crystal & space group & functional & result \\
\hline
Co3Ti4 & R-3 & r2SCAN & ρ × λ (worst axis) 19.5 ×10⁻¹⁶ Ω m²; current spin polarization 5 % \\
ScZrTi & Cmcm & r2SCAN & ρ × λ (worst axis) 74.3 ×10⁻¹⁶ Ω m² \\
Y2CuAuGe2 & P3m1 & r2SCAN & ρ × λ (worst axis) 183 ×10⁻¹⁶ Ω m² \\
Al2IrRhCa & P4/nmm & r2SCAN & ρ × λ (worst axis) 31.7 ×10⁻¹⁶ Ω m² \\
MgLaSi2 & I41/amd & r2SCAN & ρ × λ (worst axis) 57.9 ×10⁻¹⁶ Ω m² \\
Ni3Y2Ge2 & C2/m & r2SCAN & ρ × λ (worst axis) 36.3 ×10⁻¹⁶ Ω m² \\
Co3FeTi2 & P-3m1 & r2SCAN & ρ × λ (worst axis) 17.3 ×10⁻¹⁶ Ω m²; current spin polarization 45 % \\
PtNi2Ag3O6 & C2/m & r2SCAN+U & ρ × λ (worst axis) 35.6 ×10⁻¹⁶ Ω m²; current spin polarization 100 % \\
Y3Rh3Ga8 & Immm & r2SCAN & ρ × λ (worst axis) 30.9 ×10⁻¹⁶ Ω m² \\
Rh2Mn4As3 & Amm2 & r2SCAN & ρ × λ (worst axis) 58.9 ×10⁻¹⁶ Ω m²; current spin polarization 12 % \\
Zn2PtPdLa & Imm2 & r2SCAN & ρ × λ (worst axis) 18.8 ×10⁻¹⁶ Ω m² \\
LaRhSi2 & P21/m & r2SCAN & ρ × λ (worst axis) 28.2 ×10⁻¹⁶ Ω m² \\
Ga2MgCa & Pnma & r2SCAN & ρ × λ (worst axis) 30.3 ×10⁻¹⁶ Ω m² \\
ordered Sc3SiSe0.5S1.5 & C2/m & r2SCAN & ρ × λ (worst axis) 25.4 ×10⁻¹⁶ Ω m² \\
Ta3Ru4 & Pnma & r2SCAN & ρ × λ (worst axis) 46.1 ×10⁻¹⁶ Ω m² \\
Al4CoY & Pmma & r2SCAN & ρ × λ (worst axis) 42.9 ×10⁻¹⁶ Ω m² \\
BaPdAl4 & Cmcm & r2SCAN & ρ × λ (worst axis) 36.9 ×10⁻¹⁶ Ω m² \\
ordered Sr0.5Ca0.5Ni & Amm2 & r2SCAN & ρ × λ (worst axis) 41.1 ×10⁻¹⁶ Ω m² \\
Au2CoLa5N & Cmc21 & r2SCAN & ρ × λ (worst axis) 62.2 ×10⁻¹⁶ Ω m² \\
L11 PtCo & R-3m & r2SCAN & ρ × λ (worst axis) 11.1 ×10⁻¹⁶ Ω m²; current spin polarization 26 % \\
Ti3C2P & P63/mmc & r2SCAN & ρ × λ (worst axis) 21.7 ×10⁻¹⁶ Ω m² \\
Al5AuPtLa & Imm2 & r2SCAN & ρ × λ (worst axis) 21.4 ×10⁻¹⁶ Ω m² \\
Ir2RuLa6Cl3 & C2/m & r2SCAN+rVV10 & ρ × λ (worst axis) 362 ×10⁻¹⁶ Ω m² \\
Co6Mn5Si & Immm & r2SCAN & ρ × λ (worst axis) 21.8 ×10⁻¹⁶ Ω m²; current spin polarization 100 % \\